{"compound": "Au2PdIn", "space_group": "I4/mmm", "method": "DFT (PBEsol)", "lowest Γ-point phonon frequency excluding acoustic modes (imaginary reported as negative) [cm⁻¹]": 59.94, "basal-plane ρe-ph at 300 K [micro-ohm cm]": 8.277, "c-axis resistivity due to electron-phonon scattering at 300 K [micro-ohm cm]": 9.621, "electron-phonon coupling constant λ": 0.406, "electronic MFP λe (T = 300 K) [nm]": 11.16}